{"compound": "NbMg2Na3O6", "space_group": "P6322, hexagonal", "method": "r2SCAN", "unit-cell volume (24 atoms) [Å³]": 262.6}
{"compound": "GaAsO4", "space_group": "I-4, tetragonal", "method": "r2SCAN", "unit cell volume [Å³]": 194.2, "number of formula units Z": 2}